Simulation summary

r²SCAN+rVV10 gives Ta₉S (No. 129) a unit cell volume of 352.4 Å³ and a number of formula units Z of 2.

PBEsol predicts that Ge2ZrSiO6 (Pmm2) has a unit cell volume of 121.4 Å³ and a number of formula units Z of 1.

LDA gives Ge2BiSbTe5 (R3m) a unit cell volume (hexagonal axes, Z = 3) of 804.4 Å³ and a volume per atom of 29.79 Å³.

r2SCAN predicts that LiMgHg₂ (No. 123) has a unit cell volume (4 atoms) of 76.68 Å³.

r2SCAN predicts that Y3Rh2IrZn3 (P-62m) has a unit cell volume (9 atoms) of 169.3 Å³.

r2SCAN predicts that V₆ReSb (No. 200) has a unit cell volume (Z = 1) of 114.1 Å³ and a volume per atom of 14.26 Å³.

PBEsol gives Pt3Sn (R-3m) a unit cell volume (hexagonal axes, 12 atoms) of 192.9 Å³.

LDA predicts that PbSe (No. 63) has a unit cell volume (8 atoms) of 218.3 Å³.